rVV10+SOC predicts that VCrB4 [Pmma, no. 51] (remark: another spin order may be lower) has a total spin moment of 1.22 μB/formula unit.

r2SCAN meta-GGA predicts that LiMn2Cr2O8 [Imm2, no. 44] has a total spin moment of 0.00 μB/formula unit.

PBE+U predicts that EuV6Ge6 [P6/mmm, no. 191] has a total spin moment of 0.00 μB/formula unit.

r2SCAN meta-GGA predicts that Hf15AgGe16 [Cm, no. 8] has a total spin moment of 0.00 μB/formula unit.